Calculated properties

Compound	Space group	System	Functional	Scattering efficiency of the strongest Raman line between 700 and 1400 cm⁻¹ [10⁻⁹ per cm and steradian]	Scattering efficiency of all the Raman lines between 700 and 1400 cm⁻¹, longitudinal ones aside [10⁻⁹ per cm and steradian]	Highest vibration at Γ, without the longitudinal shift [cm⁻¹]
Ga4TeSe3	Cm	window: 700 1400	r²SCAN+rVV10	0.0	0.0	302